First-principles data

Calculations on Tb3GaO6 in Cmc21, orthorhombic with DFT (r2SCAN) (remark: without LO-TO splitting) yield a top zone-centre optical mode of 673 cm⁻¹.
With rVV10, we obtain for α-O in C2/m (-3% biaxial strain in the (100) plane) a mean atomic volume of 16.8 A^3/atom.
Calculations on B4O3N2 in P21/m, monoclinic with the Bethe-Salpeter equation (on r2SCAN's bands) yield a BSE-calculated electron–hole binding energy of the lowest-lying spin-singlet exciton of 1.228 eV, a first bright exciton energy above S_1 of 89 meV, a splitting between the lowest singlet and the first non-dark singlet of 89 meV, a first bright exciton's total oscillator strength of 6.63 per nm³, an oscillator strength f of the lowest-energy bright exciton, maximized over light polarization of 19.9 per nm³ and a singlet–triplet energy gap ΔE_ST of 192.1 meV.
With DFT (PBEsol), we obtain for L12 Pt3Ag in Pm-3m, cubic (uniaxial strain ∥ [110]: +2%, transverse dimensions constant) (remark: without LO-TO splitting) a top zone-centre optical mode of 199 cm⁻¹.
Calculations on the (010) surface of Ag2CdSiS4 in Pc with r2SCAN+rVV10 yield a surface ionization potential of 5.95 eV.
With DFT (r2SCAN), we obtain for AgPdF3 in P21/m, monoclinic an electron density-of-states effective mass of 2.2 m_0, a N_C (300 K) of 8e+19 cm^-3, an E_CB2 − E_CB1 of 0.93 eV, an effective mass of holes of 2.1 m_0, an effective hole mass for density of states calculations of 5.8 m_0 and a VB effective density of states at 300 K of 3.5e+20 cm^-3.
Calculations on a-HfLaSiOxNy (Hf:La:Si = 56:27:17, O:N = 66:34) with r2SCAN+rVV10 (remark: a learned potential made the glass; this method failed its lab check; its conductivities tend to be low) yield an AF thermal conductivity at 600 K of 0.822 W/m-K.
Calculations on electrons in Y3NTe3 in P21/c with HSE06 + SOC yield a Seebeck coefficient α for a doping density of 1e+18/cm³ at 900 K of -696 uV/K, a Seebeck coefficient α for a doping density of 1e+19/cm³ at 900 K of -498 uV/K, a Seebeck coefficient α for a doping density of 1e+20/cm³ at 900 K of -301 uV/K and a Seebeck coefficient α for a doping density of 1e+21/cm³ at 900 K of -118 uV/K.
Calculations on BaPdZn2Ga in Imm2, orthorhombic with DFT (r2SCAN) yield a dip position in the reflection spectrum of 520 nm and a reflectance R(λ_dip) of 55 %.
Calculations on CaRu4P12 in Im-3 with DFT (r2SCAN) yield a Ca 3d partial density of states at the Fermi level per eV per Ca atom of 0.11, a Ru 4d partial density of states at the Fermi level per eV per Ru atom of 0.35 and a P 3p partial density of states at the Fermi level per eV per P atom of 0.15.
With DFT (r2SCAN), we obtain for Sr2MgPt4In3 in P-4m2, tetragonal an ε_2^inter(0.5 eV) of 72, an ε_2^inter(0.75 eV) of 57, an ε_2^inter(1 eV) of 34, an ε_2^inter(1.25 eV) of 24, an ε_2^inter(1.5 eV) of 17 and an ε_2^inter(2 eV) of 12.
With DFT (r2SCAN), we obtain for the point defect C_i in a-O0.6667Hf0.3333 (mean of the individual site values) (remark: the same calculation in HSE06 failed its lab check; a learned potential made the glass) a transition level (−1/−3) above E_v of 3.14 eV, a transition level (−2/−4) above E_v of 3.22 eV, a transition level (+2/−2) above E_v of 2.84 eV and a transition level (+2/−4) above E_v of 2.97 eV.